Compound  Space group  Theory  Result
Rb3TlTe2O8  P-3m1  r2SCAN meta-GGA  cell volume V (Z = 1) 292.5 Å³
orthorhombic Gd<sub>3</sub>CuO<sub>6</sub>  Cmc2<sub>1</sub>, No. 36  r²SCAN+U  cell volume V 551.6 Å³; number of atoms in the cell 40; volume per atom 13.79 Å³